DFT results

At the DFT (r2SCAN) level, orthorhombic AgHf2N (Cmcm) shows a magnetic moment of 0.00 μB per atom.

At the DFT (r2SCAN) level, NaZr$_{2}$N$_{3}$ (I4/mmm) shows a magnetic moment of 0.00 μB per atom.

At the DFT (r2SCAN) level, Zr6CoGa2 (P-62m) shows a magnetic moment of 0.14 μB per atom.

According to DFT (r2SCAN), trigonal PdTaO6B (P-3) has a magnetic moment of 0.00 μB per atom.

According to DFT (r2SCAN), HfNbRu$_{2}$ (P4/mmm) has a magnetic moment of 0.06 μB per atom.

According to r2SCAN+rVV10, Cs$_{2}$RuBr$_{2}$Cl$_{4}$ (I4/mmm) has a magnetic moment of 0.00 μB per atom.

At the DFT (r2SCAN) level, Ba2MnNiAs2N (P1) (spins 120° spiral) shows a magnetic moment of 0.00 μB per atom.

At the r2SCAN+rVV10 level, BaZnTi2N4 (Ama2) shows a magnetic moment of 0.00 μB per atom.

According to DFT (r2SCAN), Ta$_{3}$Nb$_{3}$Ga$_{2}$ (R32) has a magnetic moment of 0.00 μB per atom.

At the r2SCAN+rVV10 level, Rb3Pa3HfSe8 (R-3m) shows a magnetic moment of 0.00 μB per atom.

According to DFT (LDA), PtNO$_{2}$F$_{6}$ (Cmmm) (+0.8% uniaxial strain along [010]) has a magnetic moment of 0.10 μB per atom.

At the r2SCAN+rVV10 level, LiTcO$_{4}$ (P2$_{1}$/c) shows a magnetic moment of 0.00 μB per atom.

According to DFT (r2SCAN), RbCuCrTeSeS (P2$_{1}$/m) has a magnetic moment of 0.43 μB per atom.

According to DFT (r2SCAN), Zn$_{3}$BeSi$_{2}$O$_{8}$ (R3) has a magnetic moment of 0.00 μB per atom.

According to DFT (r2SCAN), τ-Hf$_{2}$Ni$_{21}$B$_{6}$ has a magnetic moment of 0.00 μB per atom.

According to r2SCAN+rVV10, CsCdPuS$_{3}$ (Cmcm) has a magnetic moment of 0.83 μB per atom.

At the DFT (r2SCAN) level, NbCrRu (Amm2) shows a magnetic moment of 0.00 μB per atom.

At the r2SCAN+U level, Ag$_{4}$NiF$_{7}$ (P-1) shows a magnetic moment of 0.00 μB per atom.

At the DFT (r2SCAN) level, Ca$_{2}$PbO$_{4}$ (Pbam) shows a magnetic moment of 0.00 μB per atom.

According to r2SCAN+rVV10, Te$_{2}$S$_{3}$ (Cm) has a magnetic moment of 0.00 μB per atom.

According to hybrid DFT (HSE06), VNiSi$_{3}$ (Cmmm) has a magnetic moment of 0.41 μB per atom.

According to r2SCAN+SOC, Ru$_{3}$Ga (Fm-3m) has a magnetic moment of 0.64 μB per atom.

According to DFT (LDA), MnN (I4/mmm) has a magnetic moment of 0.00 μB per atom.

At the r2SCAN+U level, FeBPO$_{4}$(OH)$_{2}$ (P3$_{2}$21) shows a magnetic moment of 0.36 μB per atom.